Simulation summary

Task: estimate the r2SCAN+rVV10 result for Ra2SrI6 [P-3m1].
Answer: theoretical min. direct gap 3.83 eV

Task: estimate the DFT (r2SCAN) result for Na3CoH6 [Fm-3m].
Answer: theoretical min. direct gap 2.45 eV

Q: What does hybrid DFT (HSE06) give for ScVO2(SeO3)2 [P2_1/c]?
A: The theoretical min. direct gap is 4.15 eV.

Task: estimate the hybrid DFT (HSE06) result for Cs2KCoH6 [Fm-3m].
Answer: theoretical min. direct gap 4.21 eV

Q: What does hybrid DFT (HSE06) give for Ba2AcBiO6 [I4/m]?
A: The theoretical min. direct gap is 3.91 eV.

Task: estimate the hybrid DFT (HSE06) result for CaCd2Sb2 [P-3m1].
Answer: theoretical min. direct gap 0.87 eV

Q: What does DFT (r2SCAN) give for NaMnO4 (sodium permanganate) [I4_1/a]?
A: The theoretical min. direct gap is 1.83 eV.

Q: What does hybrid DFT (HSE06) give for K2HfNiAs2 [P-4m2]?
A: The theoretical min. direct gap is 0.49 eV.

Task: estimate the DFT (r2SCAN) result for Bi2SiO5 [Aem2] (no spin).
Answer: theoretical min. direct gap 2.98 eV

Task: estimate the hybrid DFT (HSE06) result for Ag2LuScO4 [R-3m].
Answer: theoretical min. direct gap 4.14 eV

Task: estimate the hybrid DFT (HSE06) result for NaLuOsH6 [F-43m].
Answer: theoretical min. direct gap 4.23 eV

Task: estimate the hybrid DFT (HSE06) result for LiAlSi2O6 [C222].
Answer: theoretical min. direct gap 7.19 eV

Q: What does DFT (r2SCAN) give for VTcO6 [P1]?
A: The theoretical min. direct gap is 2.09 eV.

Q: What does hybrid DFT (HSE06) give for KCr3O8 [C2/m]?
A: The theoretical min. direct gap is 3.17 eV.

Q: What does hybrid DFT (HSE06) give for ordered Mg0.5Hg0.5O [P6_3/mmc]?
A: The theoretical min. direct gap is 3.53 eV, the theoretical density is 7.94 g/cm3 and the formation energy ΔEcp relative to the most competing phases is 16 meV/atom.

Q: What does hybrid DFT (HSE06) give for BSe [R-3m]?
A: The theoretical min. direct gap is 3.94 eV.